Simulation summary

## SiC (space group P3m1), +1.5% shear strain between [11-20] and [0001]
MACE-MPA-0 (machine-learned potential) results
strain energy: 1.004 meV per atom
shearing stress (τ): 2.034 GPa

## SrAl2S4 (space group I422), -1.6% biaxial strain in the (110) plane
r²SCAN+D3(BJ) results
strain energy: 4.076 meV per atom
direction-averaged in-plane stress σ_ip (positive for tension): -1.807 GPa

## c-BN, +1.2% uniaxial strain along [111]
r²SCAN results
strain energy: 2.432 meV per atom
stress along the uniaxial loading direction (positive for tension): 11.55 GPa

## Ga4SbBi3 (space group R3m), +3.38% shear strain between [1-100] and [0001]
PET-OMat-S (machine-learned potential) results
strain energy: 2.092 meV per atom
shearing stress (τ): 0.617 GPa

## WIr5 (space group Amm2), +2.4% biaxial strain in the (100) plane
PET-MAD-S 1.6 (machine-learned potential) results
strain energy: 29.00 meV per atom
direction-averaged in-plane stress σ_ip (positive for tension): 12.80 GPa

## CrFe3Te4 (space group P-43m), -3% biaxial strain in the (001) plane
r²SCAN results
remark: doubtful
strain energy: 2.617 meV per atom
direction-averaged in-plane stress σ_ip (positive for tension): -0.755 GPa

## Zr3ReAl3Si2 (space group P-62m), +3% uniaxial strain along [0001], other dimensions held
PET-OMAD-S (machine-learned potential) results
strain energy: 10.38 meV per atom
stress along the uniaxial loading direction (positive for tension): 6.330 GPa

## IrCu4Ag (space group P3m1), +1% uniaxial strain along [11-20]
BEEF-vdW results
strain energy: 0.423 meV per atom
stress along the uniaxial loading direction (positive for tension): 1.163 GPa

## BaCaBi2O4I2 (space group Amm2), +1% biaxial strain in the (001) plane
GGA-PBEsol results
strain energy: 1.540 meV per atom
direction-averaged in-plane stress σ_ip (positive for tension): 1.076 GPa

## MgSc2GeN4 (space group I-42m), -0.5% uniaxial strain along [100]
r²SCAN results
strain energy: 0.106 meV per atom
stress along the uniaxial loading direction (positive for tension): -0.426 GPa

## WO3 (space group Pm-3m), +4.5% shear strain between [001] and [110]
GGA-PBEsol results
strain energy: 5.986 meV per atom
shearing stress (τ): 3.102 GPa

## Sc3In3GaN7 (space group R3m), +0.5% biaxial strain in the (0001) plane
GGA-PBEsol results
strain energy: 0.798 meV per atom
direction-averaged in-plane stress σ_ip (positive for tension): 2.205 GPa